DFT results

r2SCAN+U+rVV10 gives RbKFe2Cl6 (C2/c, no. 15) a dNN(Fe–Cl) of 2.26 Å, a dNN(K–Cl) of 2.98 Å and a dNN(Rb–Cl) of 3.27 Å.
DFT-LDA predicts that the (001) surface of ordered Ge0.25Si0.75 (Pmmn, no. 59) (10.9 Å film, hydrogen-capped) has an E_vac − E_VBM of 4.94 eV.
r2SCAN meta-GGA predicts that FePd5As (P4/mmm, no. 123) has a calculated energy band gap of 0.00 eV.
r2SCAN meta-GGA gives Rb2CuF5 (P4/mmm, no. 123) a calculated energy band gap of 1.36 eV.
r2SCAN+rVV10 with HSE06 band edges gives Li on Cd's site in CdSiSb2 (I-42d) (in the growth that favours it most) a ΔHf (EF = E_VBM + Eg/2) of 0.39 eV.
r2SCAN meta-GGA predicts that Zr3Rh4Ge2Si2 (Immm, no. 71) has a main component Vzz of the EFG tensor at Si of 1.45 ×10²¹ V/m² and an electric field gradient asymmetry η at the silicon nucleus of 0.88.
r2SCAN shifted to the HSE06 gap predicts that Tl2RhF6 (P-3m1, no. 164) has a n(0) of 1.92, an ε∞ of 3.68, a real refractive index (589 nm) of 2.06, a long-wavelength Δn of 0.012, a Δn(589 nm) of 0.043 and a direct optical absorption onset E_onset at 1 μm⁻¹ of 1.84 eV.
r2SCAN meta-GGA predicts that MgZnS2 (R3m) has an ordinary refractive index of 2.146 and an index of refraction for c-polarized light of 2.112.
r2SCAN meta-GGA gives Sc4NiAg3 (P4/mmm, no. 123) a calculated energy band gap of 0.00 eV.
dielectric-dependent PBE0 gives amorphous P0.6Ta0.4O2.5 on GaN (remark: a learned potential made the glass) a calculated forbidden gap width of the dielectric of 6.663 eV.
r2SCAN meta-GGA predicts that Ba2LaCr2TaO8 (P4/mmm, no. 123) has an antiferromagnetic ordering temperature of 386 K, a magnetic transition temperature from mean-field theory (MFT) of 1050 K, a Curie–Weiss θ of -1100 K, a width of the magnon spectrum of 153 meV and a maximum magnon propagation speed of 46 km/s.
DFT (PBEsol) gives YSc2Ni3 (P4/mmm, no. 123) a density of states N(E) averaged over approximately EF ± 0.2 eV of 0.674 states/eV per atom, a GH of 43.46 GPa, an isotropic Young's modulus in the Voigt–Reuss–Hill (VRH) scheme of 115.1 GPa, a single-crystal elastic constant C11 of 165.5 GPa, a single-crystal elastic constant C12 of 77.52 GPa and a single-crystal elastic constant C13 of 80.02 GPa.
BEEF-vdW gives alpha-MnS (Fm-3m) a calculated energy band gap of 1.16 eV.
r2SCAN meta-GGA gives Fe3Al2B2 (P2/m, no. 10) a 44 component of the elastic stiffness tensor in Voigt notation of 136 GPa, a 55 component of the elastic stiffness tensor in Voigt notation of 136 GPa, a 66 component of the elastic stiffness tensor in Voigt notation of 141 GPa, a 15 component of the elastic stiffness tensor in Voigt notation of 16.8 GPa, a 25 component of the elastic stiffness tensor in Voigt notation of -4.4 GPa and a 35 component of the elastic stiffness tensor in Voigt notation of 5.2 GPa.
HSE12+SOC predicts that Cu2MgSiSeSTe2 (Cm) has a bulk modulus B of 56 GPa.
PET-OMat-S (machine-learned potential) predicts that ScTiMn2Cu8Ga4 (I4/mmm, no. 139) has a bulk modulus B of 117 GPa.
HSE06+D3 predicts that IrAs3 (Im-3, no. 204) has a lattice constant a of 8.383 Å. Experimentally, it has a = 8.467 Å (skutterudite, 298 K).
DFT (PBEsol) predicts that YMn2SiP (I4mm) has a lowest zone-center optical phonon frequency (negative if imaginary) of 173.1 cm-1.
r2SCAN meta-GGA predicts that BiScGeO5 (C2/c, no. 15) has a main component Vzz of the EFG tensor at Bi of -70.6 ×10²¹ V/m², an electric field gradient asymmetry η at the bismuth nucleus of 0.63, an absolute value of the nuclear quadrupole coupling constant of bismuth of 720 MHz, a highest ν_NQR(Bi) of 116 MHz, a main component Vzz of the EFG tensor at Sc of -6.82 ×10²¹ V/m² and an electric field gradient asymmetry η at the scandium nucleus of 0.90.
r2SCAN meta-GGA predicts that LaMn4Sn6 (I-42m) has a total magnetic moment per atom of 0.00 μB per atom.
rVV10 predicts that Zr3SSeTe4 (P3m1) (-2% biaxial strain in the (0001) plane) has a V/N of 28.3 Å3/atom.
HSE06 hybrid DFT gives Ca2Mg2(CN2)N2 (R-3m) a total magnetic moment per atom of 0.00 μB per atom.
r2SCAN+rVV10 gives RbEuZnSe3 (Cmcm, no. 63) a V/N of 29.1 Å3/atom.
r2SCAN+rVV10 with HSE06 band edges predicts that As substituting for Se in LaSe2 (P21/c, no. 14) (site 4e at 0.5 0.68 0.38, in the growth that favours it most) has a ΔHf (EF = E_VBM + Eg/2) of 0.04 eV.